DFT results

PrTl (space group Pm-3m)
functional: DFT-r2SCAN
superconducting transition temperature for μ* = 0.10 without 4f moments: 0.00 K
superconducting transition temperature for μ* = 0.16 without 4f moments: 0.00 K

DyCoC2 (space group Amm2)
functional: DFT-r2SCAN
superconducting transition temperature for μ* = 0.10 without 4f moments: 0.00 K
superconducting transition temperature for μ* = 0.16 without 4f moments: 0.00 K